formula  theory  remark  formation energy E_f [eV/atom]
amorphous Ge16Sb24Se60  r²SCAN+D3  a learned potential made the glass  -0.185